DFT results

We ran r2SCAN+U on Cr1 Na2 O24 P6 Ti3 (P1) and found that its energy above hull is 11 meV/atom and its density is 2.98 g/cm³. We ran r²SCAN on Ti 2p core electrons in As1 Ti1 (P6₃/mmc) (reference: titanium, in space group 194) and found that its binding energy from the Fermi level is 454.38 eV, its binding energy shift is 0.58 eV, its initial state part of the shift is 0.77 eV and its screening part of the shift is -0.20 eV. When MgNiIn4 (I4/mcm) is calculated with r²SCAN, the elastic constant (C11) is 97.5 GPa, the elastic constant (C12) is 40.3 GPa, the elastic constant (C13) is 48.1 GPa, the elastic constant (C33) is 100 GPa, the elastic constant (C44) is 21.8 GPa and the elastic constant (C66) is 26.4 GPa. When a Ga3 Hf2(010) slab (Fdd2) (terminated by Hf over Ga) is calculated with r²SCAN, the work function is 3.3 eV. When Ba8 Mg1 O24 Zn15 (Fmm2) is calculated with r2SCANh, the net moment is 0.0 μB/atom. We ran HSE on an Y_Zr center in C4 Si1 Ta2 Zr1 (P3m1) (substitution level 1/4) and found that its density of states within about 0.4 eV of the Fermi level is 0.312 states/eV per atom. We ran r2SCAN+rVV10 on LiMgTaO3 (Cm) and found that its density is 7.60 g/cm³, its cohesive energy is 5.90 eV/atom and its states at Fermi level is 0.164 per eV per atom. We ran r2SCAN + spin-orbit coupling on Cr1 Ir6 Mn1 (P4/mmm) and found that its spin magnetisation is 0.38 T. We ran SevenNet-l3i5 (machine-learned potential) on Cu3In (P63/mmc) and found that its volume is 14 Å³/atom. We ran r²SCAN on Cu1 Er3 S7 Si1 (P6₃) and found that its distance to the next valence band is 0.00 eV. We ran r²SCAN on rhombohedral GdOF and found that its vibrational free energy (50 K) is 51 meV/atom, its vibrational free energy (100 K) is 49 meV/atom, its vibrational free energy (200 K) is 38 meV/atom, its vibrational free energy (298 K) is 18 meV/atom, its vibrational free energy (600 K) is -83 meV/atom and its vibrational free energy (1000 K) is -275 meV/atom. When As1 La1 Ni1 Rh1 Sn1 (P4/nmm) is calculated with r²SCAN, the electrons per atom (filled shells, Rh 4d) is 8.4, the band centre from the Fermi level (filled shells, Rh 4d) is -2.42 eV, the electrons per atom (filled shells, Sn 5s) is 1.3, the band centre from the Fermi level (filled shells, Sn 5s) is -7.90 eV, the electrons per atom (filled shells, Sn 5p) is 2.7 and the band centre from the Fermi level (filled shells, Sn 5p) is -2.89 eV.